Calculated properties

Calculations on monoclinic Cu2Ge3O8 in No. 12 with r2SCAN+U yield a total magnetic moment per atom of 0.00 μB per atom.